First-principles data

Crystal	Space group	Theory	Result
NH4ClO3	R3m	r2SCAN+D4	volume 9.4 Å³/atom
Ba2Sr	P6_222, no. 180	DFT-r2SCAN	density 3.18 g/cm³; cohesive energy 1.91 eV/atom